According to DFT (r2SCAN), inverse Heusler Fe<sub>2</sub>RhSi has a formation energy per atom of -0.4 eV per atom.